Q: What does PBE give for cubic HfNbV4 (F-43m, #216)?
A: The unit cell volume is 377.8 Å³, the number of formula units Z is 4 and the volume per atom is 15.74 Å³.